{"compound": "BaLaAuS3", "space_group": "Cmcm", "system": "electrons in the conduction band", "method": "HSE06 + SOC", "Seebeck coefficient (1e+18 cm⁻³ doping, 900 K) [uV/K]": -651, "Seebeck coefficient (1e+19 cm⁻³ doping, 900 K) [uV/K]": -454, "Seebeck coefficient (1e+20 cm⁻³ doping, 900 K) [uV/K]": -261, "Seebeck coefficient (1e+21 cm⁻³ doping, 900 K) [uV/K]": -96}